First-principles data

With r2SCAN, we obtain for Ag$_{2}$NiCr$_{3}$Se$_{8}$ [No. 166] an Ag 4d orbital occupancy per atom of 9.7, a barycentre of the filled part of the Ag 4d band referenced to the Fermi energy of -4.01 eV, a Ni 3d orbital occupancy per atom of 8.6, a barycentre of the filled part of the Ni 3d band referenced to the Fermi energy of -2.57 eV, a Cr 3d orbital occupancy per atom of 4.7 and a barycentre of the filled part of the Cr 3d band referenced to the Fermi energy of -2.08 eV. Calculations on Gd2O2(CO3) [Cmcm] with r2SCAN yield a conduction-band effective mass of 3.10 m0. With r2SCAN+rVV10, we obtain for Co(0001)/Ti-ended Ti$_{2}$SC(0001) a work of separation W$_{sep}$ of 4.61 J m⁻², an interfacial work of adhesion (bounded above by 2γ of the metal) of 4.61 J m⁻², a contact angle of 36 degrees and an interfacial separation of 2.23 Å. With r2SCAN + spin-orbit coupling, we obtain for holes in the valence band of In$_{3}$GaO$_{6}$ [No. 206] a thermoelectric power (TEP) at 600 K with doping of 1e+18 per cubic centimetre of 838 μV K⁻¹, a thermoelectric power (TEP) at 600 K with doping of 1e+19 per cubic centimetre of 640 μV K⁻¹, a thermoelectric power (TEP) at 600 K with doping of 1e+20 per cubic centimetre of 441 μV K⁻¹ and a thermoelectric power (TEP) at 600 K with doping of 1e+21 per cubic centimetre of 244 μV K⁻¹. Calculations on C$_{4}$H$_{6}$N$_{2}$Te$_{4}$ [No. 2] (pressurized to 1 GPa) with TM yield a computed electronic band gap of 0.87 eV. With r2SCAN, we obtain for SrZnGaGe$_{2}$ [No. 119] an average QTAIM charge of Sr of 1.41 e, an average QTAIM charge of Zn of 0.05 e, an average QTAIM charge of Ga of -0.05 e and an average QTAIM charge of Ge of -0.71 e. Calculations on BaNb$_{3}$O$_{7}$N [No. 8] with r2SCAN yield a Ba 5p orbital occupancy per atom of 5.9, an occupied Ba 5p band center relative to the valence band maximum of -11.64 eV, a Nb 4d orbital occupancy per atom of 2.6, an occupied Nb 4d band center relative to the valence band maximum of -4.29 eV, an O 2p orbital occupancy per atom of 4.9 and an occupied O 2p band center relative to the valence band maximum of -3.49 eV. Calculations on MnCoP$_{2}$ [No. 26] with r2SCAN yield an elastic constant C$_{44}$ of 153 GPa, an elastic constant C$_{55}$ of 143 GPa and an elastic constant C$_{66}$ of 126 GPa. With r2SCAN+rVV10 shifted to the HSE06 gap, we obtain for K$_{5}$PdO$_{2}$I [No. 123] an ordinary index n$_{o}$ at 589 nm (E ⊥ c) of 2.16 and a refractive index n in the crystallographic c direction at λ = 589 nm of 1.91. With r2SCAN+rVV10, we obtain for BaPdS2 [Cmcm] a heat of formation of -1.45 eV/atom. With HSE06 + spin-orbit coupling, we obtain for negative charge carriers (e⁻) in LaLuO$_{3}$ [No. 148] a thermoelectric power (TEP) at 600 K with doping of 1e+18 per cubic centimetre of -528 μV K⁻¹, a thermoelectric power (TEP) at 600 K with doping of 1e+19 per cubic centimetre of -334 μV K⁻¹, a thermoelectric power (TEP) at 600 K with doping of 1e+20 per cubic centimetre of -166 μV K⁻¹ and a thermoelectric power (TEP) at 600 K with doping of 1e+21 per cubic centimetre of -99 μV K⁻¹. Calculations on electrons in BaAg2SnS4 [I222] with HSE06 + spin-orbit coupling yield a maximum PF/τ at 300 K of 2.4 ×10¹⁰ W/(m K² s), a maximum PF/τ at 600 K of 6.3 ×10¹⁰ W/(m K² s) and a maximum PF/τ at 900 K of 11 ×10¹⁰ W/(m K² s). With r2SCAN, we obtain for Mg3Pd2Zn4 [C2/m] a reflectivity (450 nm) of 60 %, a reflectivity (550 nm) of 70 %, a reflectivity (633 nm) of 73 % and a reflectivity (650 nm) of 74 %. With r2SCAN+U, we obtain for MgV$_{4}$O$_{10}$ [No. 38] (at 300 kelvin) a 50% thermal conductivity accumulation frequency at 100 nm grain size of 93 cm-1 and a 90% thermal conductivity accumulation frequency at 100 nm grain size of 480 cm-1. With r2SCAN, we obtain for La$_{8}$RhIn$_{2}$ [No. 12] a heat of formation of -0.43 eV/atom. Calculations on Ge$_{7}$Si$_{9}$ [No. 1] with r2SCAN yield a Ge 4s orbital occupancy per atom of 1.3, an occupied Ge 4s band center relative to the valence band maximum of -9.31 eV, a Ge 4p orbital occupancy per atom of 2.8, an occupied Ge 4p band center relative to the valence band maximum of -3.65 eV, a Si 3p orbital occupancy per atom of 2.7 and an occupied Si 3p band center relative to the valence band maximum of -3.85 eV.